Calculations on MnNa4O4 (space group Fmm2) with r²SCAN+U yield a cell volume V of 465.8 Å³ and a number of formula units Z of 4.

With r²SCAN, we obtain for B2CU (space group Pmma) a cell volume V (8 atoms) of 88.40 Å³.

With r²SCAN+rVV10, we obtain for AuC3HgN3Tl (space group C2/m) a cell volume V of 670.0 Å³ and a number of formula units Z of 4.

With r²SCAN, we obtain for C2F3KO3 (space group Pm) a cell volume V (Z = 1) of 138.4 Å³ and a volume per atom of 15.38 Å³.

Calculations on LuCl3 (space group P63/mmc) with rev-vdW-DF2 yield a cell volume V (Z = 2) of 249.7 Å³.

Calculations on As4Ru (space group P2_1/c) with PET-OMAD-S (machine-learned potential) yield a cell volume V of 185.7 Å³ and a number of formula units Z of 2.

Calculations on C2GaSTi4 (space group P-6m2) with GGA-PBEsol yield a cell volume V of 101.9 Å³ and a number of atoms in the cell of 8.

Calculations on AgF4Lu (space group Cm) with HSE yield a cell volume V (36 atoms) of 460.4 Å³.

Calculations on AsClSe (space group P6_3mc) with r²SCAN+D3(BJ) yield a cell volume V (Z = 2) of 143.3 Å³.

Calculations on Cu2SiTe4Zn (space group P-42c) with r²SCAN yield a cell volume V of 425.0 Å³ and a number of formula units Z of 2.

Calculations on HfPd4Pt2Zr (space group P4/mmm) with rev-vdW-DF2 yield a cell volume V of 127.8 Å³, a number of formula units Z of 1 and a volume per atom of 15.97 Å³.

Calculations on AsCd (space group Pbca) with r²SCAN+D4 yield a cell volume V of 377.9 Å³, a number of formula units Z of 8 and a volume per atom of 23.62 Å³.

Calculations on CaPt4Si4Y (space group P4mm) with r²SCAN yield a cell volume V of 172.7 Å³ and a number of atoms in the cell of 10.

Calculations on Mg2Tl (space group Cmcm) with r²SCAN yield a cell volume V (Z = 4) of 274.2 Å³ and a volume per atom of 22.85 Å³.

Calculations on Au2BaMgSn (space group F222) with HSE12s yield a cell volume V (Z = 4) of 516.1 Å³ and a volume per atom of 25.80 Å³.

With r²SCAN, we obtain for Ba2O13Y2Zn8 (space group P1) a cell volume V (Z = 1) of 355.5 Å³.

Calculations on LiMn2Ti3O8 (space group C2/m) with r²SCAN+U yield a cell volume V of 310.2 Å³ and a number of atoms in the cell of 28.

Calculations on Co26Cu2Fe14Ga16GeNi4Ti (space group Pm) with r²SCAN yield a cell volume V (64 atoms) of 747.5 Å³ and a volume per atom of 11.68 Å³.

With MS0, we obtain for Na2AgAuS2 (space group P-6m2) a cell volume V of 123.6 Å³, a number of atoms in the cell of 6 and a volume per atom of 20.59 Å³.

With rev-vdW-DF2, we obtain for Mg2Ge2Se3Te3 (space group Cm) a cell volume V of 535.5 Å³, a number of formula units Z of 2 and a volume per atom of 26.78 Å³.

Calculations on Al3As2P (space group Imm2) with GFN1-xTB (tight binding) yield a cell volume V (12 atoms) of 258.0 Å³.

Calculations on Nb22TaTi (space group C2/m) with PET-OMat-S (machine-learned potential) yield a cell volume V of 875.9 Å³, a number of formula units Z of 2 and a volume per atom of 18.25 Å³.

Calculations on SiTe2Y3 (space group Immm) with r²SCAN+rVV10 yield a cell volume V (12 atoms) of 333.2 Å³.

With PET-OMAD-S (machine-learned potential), we obtain for Co2NiSi6 (space group P-3m1) a cell volume V (9 atoms) of 113.4 Å³ and a volume per atom of 12.60 Å³.

Calculations on C3Ge5Si2 (space group Cm) with r²SCAN yield a cell volume V (20 atoms) of 281.4 Å³.

Calculations on LuPtSn (space group F-43m) with r²SCAN yield a cell volume V (12 atoms) of 277.7 Å³ and a volume per atom of 23.14 Å³.

With vdW-DF3-opt1, we obtain for AgF3Li2 (space group Immm) a cell volume V of 128.6 Å³ and a number of atoms in the cell of 12.

Calculations on Cu3Au-type Cu3Pt with PET-MAD-S 1.6 (machine-learned potential) yield a cell volume V (4 atoms) of 50.05 Å³ and a volume per atom of 12.51 Å³.

Calculations on LaSiTe3 (space group P2_1/c) with r²SCAN+rVV10 yield a cell volume V (Z = 4) of 641.8 Å³.

Calculations on Ag3Pt (space group Pm-3m) with SevenNet-l3i5 (machine-learned potential) yield a cell volume V (4 atoms) of 69.07 Å³.

Calculations on cesium triiodide (space group R-3m) with PET-OMat-S (machine-learned potential) yield a cell volume V (hexagonal axes, Z = 3) of 627.6 Å³ and a volume per atom of 52.30 Å³.

With SevenNet-0+D3(BJ) (machine-learned potential), we obtain for Br4I2NbO2Ta (space group Cm) a cell volume V of 548.0 Å³ and a number of formula units Z of 2.